Calculated properties

According to r2SCAN, HfTiZn6 (P4/mmm) has a total magnetic moment per formula unit of 0.00 μB.
According to r2SCAN, La₂Sn (I4/mmm, no. 139) has a net moment of 0.00 μB/formula unit.
At the B3LYP level, kieserite-type FeSO₄·H₂O (remark: in its own antiferromagnetic order) shows a magnetic moment of 0.00 μB per formula unit.
According to r2SCAN+D4, Ti3C2Bi2 (R-3m) has a total magnetic moment of 0.00 μB per formula unit.
According to r2SCAN, Zr4Ta4C7 (I4/mmm) has a magnetic moment per formula unit of 0.00 μB.
According to optB86b-vdW, γ-SnF2 (P41212) has a total spin moment of 0.00 μB/formula unit.
According to HSE03, MnO (P-62m, no. 189) (remark: another spin order may be lower) has a magnetic moment of 5.00 μB/formula unit.
At the LDA level, γ′-Ni₃Al (Pm-3m, no. 221) shows a total magnetic moment per formula unit of 0.63 μB.
According to r2SCAN, GdY2H4 (P3m1) has a net moment of 8.3 μB/formula unit.
At the PBEsol level, Cr₃NiP₄ (Pm, no. 6) (remark: other calculations of this phase find no net moment) shows a total magnetic moment of 1.62 μB/formula unit.
According to r2SCAN+rVV10, Zr2BeGeTe (Pmmn) has a net moment per formula unit of 0.00 μB.
According to r2SCAN, Pt6AuMn (Fm-3m) (remark: not the ground state) has a total spin moment of 5.52 μB/formula unit.